Formula & Symmetry & Case & Theory & Result \\
\hline
As$_{2}$O$_{3}$ & - & point defect $\mathrm{Si_{As}}$ (site 2 of 2) in a sheet, site fraction 1/8 & WC & computed largest E$_{g}$ near the Fermi energy 1.700 eV; computed occupied-unoccupied gap 1.700 eV \\
CdCON$_{2}$H$_{4}$Cl$_{2}$ & P-1 & electron carriers & r2SCAN with spin–orbit coupling & thermopower at 300 K for a doping level of 1e+18 cm⁻³ -429 uV/K; thermopower at 300 K for a doping level of 1e+19 cm⁻³ -236 uV/K; thermopower at 300 K for a doping level of 1e+20 cm⁻³ -83 uV/K; thermopower at 300 K for a doping level of 1e+21 cm⁻³ -15 uV/K \\
YMg$_{2}$Ni & Cmcm & - & r2SCAN & perceptual lightness L* 84; CIELAB a* -1; CIELAB b* (+ yellow, − blue) -3; metric chroma C*$_{ab}$ 4 \\
La$_{3}$Zn$_{2}$In & P4/mmm & - & r2SCAN & ε$_{2}$ at 0.5 eV excluding the intraband (Drude) term 46; ε$_{2}$ at 0.75 eV excluding the intraband (Drude) term 31; ε$_{2}$ at 1 eV excluding the intraband (Drude) term 31; ε$_{2}$ at 1.25 eV excluding the intraband (Drude) term 35; ε$_{2}$ at 1.5 eV excluding the intraband (Drude) term 30; ε$_{2}$ at 2 eV excluding the intraband (Drude) term 22 \\
Cd$_{4}$OS$_{3}$ & Pmn2$_{1}$ & point defect $\mathrm{S_{Cd}}$, Wyckoff 2a (0, 0.82, 0.45), at the chemical potential limit that most favors the defect & r2SCAN with HSE06 band edges & defect formation energy ΔH$_{D}$,q (q = +2, E$_{F}$ = E$_{V}$) 2.21 eV; defect formation energy ΔH$_{D}$,q (q = +1, E$_{F}$ = E$_{V}$) 2.90 eV; defect formation energy ΔH$_{D}$,q (q = 0, E$_{F}$ = E$_{V}$) 3.77 eV; defect formation energy ΔH$_{D}$,q (q = -1, E$_{F}$ = E$_{V}$) 5.84 eV; defect formation energy ΔH$_{D}$,q (q = -2, E$_{F}$ = E$_{V}$) 7.70 eV \\
ScHf5N5 & C2/m & - & r2SCAN & formation energy -1.8 eV atom⁻¹ \\
ordered Hf$_{0.25}$Ti$_{0.75}$O$_{2}$ & Immm & - & r2SCAN+D3(BJ) & formation energy -3.4 eV atom⁻¹ \\
GaSF & R3m & at 6 GPa & CHGNet 0.3.0+D3(BJ) (machine-learned potential) & lowest q = 0 optical phonon frequency ν$_{opt}$ (minus sign if imaginary) 139.4 cm⁻¹ \\